| Formula | Space group | Case | Functional | Depth of the conduction band minimum below the vacuum level in semilocal DFT [eV] | VBM depth below vacuum (semi-local functional) [eV] |
|---|---|---|---|---|---|
| GeAs₂Te₄ | R-3m, #166 | (0001) slab | r2SCAN+rVV10 | 4.25 | 4.39 |
| ordered Mg₀.₅Cd₀.₅O | R-3m, #166 | (10-14) slab | r2SCAN+rVV10 | 3.12 | 5.19 |